{"formula": "PtSi", "sg": "P63mc", "xc": "DFT-r2SCAN", "unit cell volume (Z = 2) [Å³]": 76.70}
{"formula": "Mo1 Se5 Ti1 V1", "sg": "P21/m", "xc": "r²SCAN+rVV10", "unit cell volume (Z = 4) [Å³]": 646.4, "volume per atom [Å³]": 20.20}